Calculated properties

crystal & symmetry & case & functional & remark & result \\
\hline
ZnSiO$_3$ (110) (C2/c) on Rb$_2$O (100) (Fm$\bar{3}$m) & - & - & r²SCAN+rVV10 with HSE06 band edges & - & VBO (ZnSiO$_3$ relative to Rb$_2$O) -4.35 eV; CBO (ZnSiO$_3$ relative to Rb$_2$O) -1.55 eV \\
AlAsGaSb & Cc & - & LDA & doubtful & electron band mass 0.16 m_0 \\
Ba$_3$N$_6$Si$_2$Sr$_2$ & C2/c & - & r2SCAN & - & Froehlich coupling parameter of the electron polaron 1.75; electron-polaron binding energy E$_b$ 79 meV; polaron mass for electrons 0.73 m_0; α$_h$ 3.64; hole polaron binding energy 168 meV; average LO phonon energy 44 meV \\
GeK$_2$Se$_3$ & P$\bar{1}$ & Br at the Se position (BrSe), Wyckoff position 2i (0.37, 0.81, 0.92) & r²SCAN+rVV10 with HSE06 band edges & - & zero-phonon energy for hole capture at a centre of charge 0 1.45 eV; E$_{rel}$ (h⁺ capture at q = 0) 0.87 eV; mean phonon energy E$_{ph}$ for capture of a hole by the 0 charge state 17 meV; lower bound on the Huang–Rhys factor S for hole capture in charge state 0 52.2; classical hole capture barrier from the configuration coordinate diagram (initial charge 0) 0.09 eV; photoluminescence peak energy for radiative recombination of a valence-band hole with the defect in charge state 0 0.57 eV \\
Ta2Mo5 & R-3m & - & PBEsol & - & second-order elastic constant C$_{33}$ 378.2 GPa; second-order elastic constant C$_{44}$ 131.5 GPa; ν$_H$ 0.310; longitudinal sound speed in the polycrystalline material 5.729 km/s; transverse wave speed c$_T$ in a polycrystalline solid 3.005 km/s; θ$_D$^el 397.9 K \\
SbTe & P-3m1 & Te 3d core level, reference: NiTe2, in space group 164 & r2SCAN & - & binding energy E$_B$ (E$_F$ = 0) 572.89 eV; BE shift 0.27 eV; initial-state component of the XPS chemical shift -0.02 eV; core-hole screening contribution to the binding energy shift 0.29 eV \\
Cu$_2$InNi & I$\bar{4}$m2 & - & HSE06 & - & lowest ω$_{opt}$(Γ) (< 0 if imaginary) 123.5 cm-1 \\
CoFe$_{14}$V & Cmmm & - & r2SCAN & - & E$_f$ -0.06 eV per atom \\
CoSi (100) (P2$_1$3) on a NbRh$_3$ (100) (Pm$\bar{3}$m) substrate & - & - & r²SCAN+rVV10 & - & ideal work of separation 4.33 J m⁻²; closest atomic contact across the interface 2.29 Å; contact potential difference V$_{CPD}$ -0.33 eV \\
Ca3Pt8Ag & R3m & - & r2SCAN & - & ρλ along the worst axis 14.0 ×10⁻¹⁶ Ω m² \\
Cs2RbAuF6 & Fm-3m & - & r2SCAN & - & Cs 5p PDOS per atom integrated over occupied states 6.0; DOS-weighted average of E − E$_{VBM}$ over occupied Cs 5p states -6.85 eV; Rb 4p PDOS per atom integrated over occupied states 5.9; DOS-weighted average of E − E$_{VBM}$ over occupied Rb 4p states -8.79 eV; Au 5d PDOS per atom integrated over occupied states 8.7; DOS-weighted average of E − E$_{VBM}$ over occupied Au 5d states -3.52 eV \\
PdSnY$_2$ & Amm2 & - & r2SCAN & - & ρλ along the worst axis 70.7 ×10⁻¹⁶ Ω m² \\
InMgNiRh & F$\bar{4}$3m & - & PBEsol & without LO-TO splitting & highest-frequency Γ mode without LO–TO splitting 286 cm-1 \\
Ba4PC & P2/m & - & MACE-MPA-0 (machine-learned potential) & - & lowest ω$_{opt}$(Γ) (< 0 if imaginary) 40.48 cm-1 \\
Ti2HgCl4 & C2/m & at 2 GPa & LDA & - & lowest ω$_{opt}$(Γ) (< 0 if imaginary) 23.57 cm-1 \\
AgBi$_2$Mg$_5$Rh$_2$ & P4/mbm & - & r2SCAN & - & ρλ along the worst axis 21.2 ×10⁻¹⁶ Ω m² \\